[PET-OMAD-S (machine-learned potential)] Hf2N (R-3m): minimum optical phonon frequency ω_min at the Γ point (imaginary modes negative) = 118.7 cm-1, directionally averaged linear coefficient of thermal expansion (CTE) at 300 K = 7.711 ppm/°C, Grüneisen coefficient at a temperature of 300 K = 1.739, Cp at 300 K = 64.59 J/(mol K), entropy S at T = 298.15 K = 85.02 J/(mol K)
[r2SCAN+rVV10] H3OBF4 (P-1): heat capacity at constant volume (50 K) = 27.9 J/(mol K), heat capacity at constant volume (100 K) = 55.8 J/(mol K), heat capacity at constant volume (200 K) = 93.6 J/(mol K), heat capacity at constant volume (298 K) = 120.6 J/(mol K), heat capacity at constant volume (600 K) = 164.7 J/(mol K), heat capacity at constant volume (1000 K) = 189.0 J/(mol K)
[r2SCAN+rVV10] RhSr4I3 (P2/c): energy above hull (E_hull) = 25 meV per atom, cohesive energy (E_coh) = 3.41 eV atom⁻¹, electronic density of states at the Fermi level N(EF) = 0.36 per eV per atom, bare linear specific-heat coefficient γb = 6.72 mJ/(mol K²), crystal density = 4.60 g/cm^3, formation energy per atom including spin-orbit coupling = -1.149 eV atom⁻¹
[r2SCAN+rVV10] KSnAs (P63mc): vib. entropy (50 K) = 20.7 J/(mol K), vib. entropy (100 K) = 51.9 J/(mol K), vib. entropy (200 K) = 96.3 J/(mol K), vib. entropy (298 K) = 124.8 J/(mol K), vib. entropy (600 K) = 176.1 J/(mol K), vib. entropy (1000 K) = 214.2 J/(mol K)
[r2SCAN+rVV10] SnY3Se2 (Immm): energy above hull (E_hull) = 0.0 meV per atom, cohesive energy (E_coh) = 5.36 eV atom⁻¹, electronic density of states at the Fermi level N(EF) = 0.29 per eV per atom, bare linear specific-heat coefficient γb = 4.14 mJ/(mol K²), crystal density = 5.81 g/cm^3, formation energy per atom including spin-orbit coupling = -1.708 eV atom⁻¹
[r2SCAN] NbNi4Zn5 (P4/mmm): energy above hull (E_hull) = 42 meV per atom, cohesive energy (E_coh) = 3.45 eV atom⁻¹, electronic density of states at the Fermi level N(EF) = 0.51 per eV per atom, bare linear specific-heat coefficient γb = 12.0 mJ/(mol K²), crystal density = 8.75 g/cm^3
[PBEsol+DMFT] NiWP (P-62m), [0001] axis strained uniaxially by -1.2%: linear specific heat coefficient γ = 6.120 mJ/(mol K²)
[r2SCAN] IrBaP (P213): energy above hull (E_hull) = 19 meV per atom, cohesive energy (E_coh) = 5.27 eV atom⁻¹, electronic density of states at the Fermi level N(EF) = 0.28 per eV per atom, bare linear specific-heat coefficient γb = 2.01 mJ/(mol K²), crystal density = 8.72 g/cm^3, formation energy per atom including spin-orbit coupling = -1.073 eV atom⁻¹
[r2SCAN] AlGaZnTa (I-4m2): energy above hull (E_hull) = 109 meV per atom, cohesive energy (E_coh) = 4.13 eV atom⁻¹, electronic density of states at the Fermi level N(EF) = 0.30 per eV per atom, bare linear specific-heat coefficient γb = 2.80 mJ/(mol K²), crystal density = 9.26 g/cm^3, formation energy per atom including spin-orbit coupling = -0.169 eV atom⁻¹
[r2SCAN] rhabdophane-type NdPO4: vib. entropy (50 K) = 8.4 J/(mol K), vib. entropy (100 K) = 30.0 J/(mol K), vib. entropy (200 K) = 73.8 J/(mol K), vib. entropy (298 K) = 109.8 J/(mol K), vib. entropy (600 K) = 191.4 J/(mol K), vib. entropy (1000 K) = 261.0 J/(mol K)
[r2SCAN] CoNi5Pt6 (Cmmm): energy above hull (E_hull) = 0.0 meV per atom, cohesive energy (E_coh) = 5.31 eV atom⁻¹, electronic density of states at the Fermi level N(EF) = 0.89 per eV per atom, bare linear specific-heat coefficient γb = 25.1 mJ/(mol K²), crystal density = 15.99 g/cm^3, formation energy per atom including spin-orbit coupling = -0.129 eV atom⁻¹
[r2SCAN] Al3ZnY3 (C2/m): energy above hull (E_hull) = 6 meV per atom, cohesive energy (E_coh) = 4.01 eV atom⁻¹, electronic density of states at the Fermi level N(EF) = 0.48 per eV per atom, bare linear specific-heat coefficient γb = 7.98 mJ/(mol K²), crystal density = 4.21 g/cm^3
[r2SCAN] Pt6RuTa2 (C2/m): energy above hull (E_hull) = 70 meV per atom, cohesive energy (E_coh) = 6.87 eV atom⁻¹, electronic density of states at the Fermi level N(EF) = 0.56 per eV per atom, bare linear specific-heat coefficient γb = 11.88 mJ/(mol K²), crystal density = 19.51 g/cm^3, formation energy per atom including spin-orbit coupling = -0.601 eV atom⁻¹
[PBEsol+DMFT] AlTiH6 (R-3), cell parameters taken from CrAlH6: linear specific heat coefficient γ = 24.872 mJ/(mol K²)
[r2SCAN+rVV10] Li(NH3)B3H8 (Cc): heat capacity at constant volume (50 K) = 37 J/(mol K), heat capacity at constant volume (100 K) = 70 J/(mol K), heat capacity at constant volume (200 K) = 117 J/(mol K), heat capacity at constant volume (298 K) = 155 J/(mol K), heat capacity at constant volume (600 K) = 242 J/(mol K), heat capacity at constant volume (1000 K) = 306 J/(mol K)
[PBEsol] LuCuSe2 (C2/m): minimum optical phonon frequency ω_min at the Γ point (imaginary modes negative) = 63.22 cm-1, directionally averaged linear coefficient of thermal expansion (CTE) at 300 K = 13.64 ppm/°C, Grüneisen coefficient at a temperature of 300 K = 1.273, Cp at 300 K = 97.52 J/(mol K), entropy S at T = 298.15 K = 155.88 J/(mol K)
[r2SCAN] In5GaSn (Imma): cohesive energy (E_coh) = 2.50 eV atom⁻¹, electronic density of states at the Fermi level N(EF) = 0.47 per eV per atom, bare linear specific-heat coefficient γb = 7.77 mJ/(mol K²), crystal density = 6.97 g/cm^3, formation energy per atom including spin-orbit coupling = 0.080 eV atom⁻¹
[r2SCAN] VK3O3S (P21/m): heat capacity at constant volume (50 K) = 56.8 J/(mol K), heat capacity at constant volume (100 K) = 108.8 J/(mol K), heat capacity at constant volume (200 K) = 150.4 J/(mol K), heat capacity at constant volume (298 K) = 168.0 J/(mol K), heat capacity at constant volume (600 K) = 188.8 J/(mol K), heat capacity at constant volume (1000 K) = 195.2 J/(mol K)
[r2SCAN+rVV10] ZnAuBa2 (R3m): energy above hull (E_hull) = 20 meV per atom, cohesive energy (E_coh) = 2.94 eV atom⁻¹, electronic density of states at the Fermi level N(EF) = 0.96 per eV per atom, bare linear specific-heat coefficient γb = 9.04 mJ/(mol K²), crystal density = 5.74 g/cm^3, formation energy per atom including spin-orbit coupling = -0.466 eV atom⁻¹
[r2SCAN] AlZn2Cu5 (I4/mmm): energy above hull (E_hull) = 9 meV per atom, cohesive energy (E_coh) = 3.40 eV atom⁻¹, electronic density of states at the Fermi level N(EF) = 0.27 per eV per atom, bare linear specific-heat coefficient γb = 5.12 mJ/(mol K²), crystal density = 8.06 g/cm^3
[r2SCAN, harmonic] rock-salt TaC: ratio of the upper to the lower edge of the first phononic band gap (r2SCAN, 1 if gapless) = 3.13, zero-point energy EZP from r2SCAN phonons = 68.9 meV per atom, r²SCAN-calculated S_vib at 298 K = 42.6 J/(mol K); vs experiment: standard entropy = 10.1 cal/(mol K) (298 K, S298 - S0, without zero-point entropy)
[r2SCAN] IrCa2C (P4/mmm): energy above hull (E_hull) = 49 meV per atom, cohesive energy (E_coh) = 5.05 eV atom⁻¹, electronic density of states at the Fermi level N(EF) = 0.44 per eV per atom, bare linear specific-heat coefficient γb = 4.16 mJ/(mol K²), crystal density = 4.74 g/cm^3, formation energy per atom including spin-orbit coupling = -0.318 eV atom⁻¹
[r2SCAN] Mg6AgIn3 (P21/m): energy above hull (E_hull) = 36 meV per atom, cohesive energy (E_coh) = 2.14 eV atom⁻¹, electronic density of states at the Fermi level N(EF) = 0.36 per eV per atom, bare linear specific-heat coefficient γb = 8.6 mJ/(mol K²), crystal density = 4.59 g/cm^3
[r2SCAN] RuTiBiO6 (P312): heat capacity at constant volume (50 K) = 33.3 J/(mol K), heat capacity at constant volume (100 K) = 73.8 J/(mol K), heat capacity at constant volume (200 K) = 138.6 J/(mol K), heat capacity at constant volume (298 K) = 174.6 J/(mol K), heat capacity at constant volume (600 K) = 209.7 J/(mol K), heat capacity at constant volume (1000 K) = 218.7 J/(mol K)
[PBEsol+DMFT] TiHg (P4/nmm): linear specific heat coefficient γ = 9.570 mJ/(mol K²)
[PBEsol+DMFT at 600 K with a fixed double counting] NiTaB (Pnma), double counting: fixed, bands: pbesol, kelvin: 600: DMFT magnetic-ion character of the band-edge states (lesser of the two edge values, 0 if there is no gap or a broad band defines it) = 0.00 %, electronic heat capacity coefficient by DMFT = 0.6 mJ/(mol K²)
[PBEsol+DMFT] InPd3AuNi (P-6m2): linear specific heat coefficient γ = 8.808 mJ/(mol K²)
[r2SCAN] Rh3NiGe4 (Pm): energy above hull (E_hull) = 0.0 meV per atom, cohesive energy (E_coh) = 5.05 eV atom⁻¹, electronic density of states at the Fermi level N(EF) = 0.30 per eV per atom, bare linear specific-heat coefficient γb = 5.68 mJ/(mol K²), crystal density = 9.26 g/cm^3
[r2SCAN] CuZr4As (P4/mcc): energy above hull (E_hull) = 65 meV per atom, cohesive energy (E_coh) = 5.47 eV atom⁻¹, electronic density of states at the Fermi level N(EF) = 0.74 per eV per atom, bare linear specific-heat coefficient γb = 10.50 mJ/(mol K²), crystal density = 7.13 g/cm^3
[r2SCAN] LaSi2 (P6/mmm): energy above hull (E_hull) = 33 meV per atom, cohesive energy (E_coh) = 5.09 eV atom⁻¹, electronic density of states at the Fermi level N(EF) = 0.69 per eV per atom, bare linear specific-heat coefficient γb = 4.89 mJ/(mol K²), crystal density = 4.98 g/cm^3; vs experiment: LaSi2 (ThSi2 type, I41/amd): Sommerfeld coefficient = 6 mJ/(mol K²) (polycrystal); LaSi2 (tetragonal, I41/amd): density = 5.14 g/cm³ (theoretical density)
[r2SCAN] NiRh2Te4 (C2/m): energy above hull (E_hull) = 55 meV per atom, cohesive energy (E_coh) = 3.88 eV atom⁻¹, electronic density of states at the Fermi level N(EF) = 0.31 per eV per atom, bare linear specific-heat coefficient γb = 5.11 mJ/(mol K²), crystal density = 8.48 g/cm^3, formation energy per atom including spin-orbit coupling = -0.354 eV atom⁻¹
[PBEsol+DMFT] Mg4CoCu3 (P4/mmm): linear specific heat coefficient γ = 20.272 mJ/(mol K²)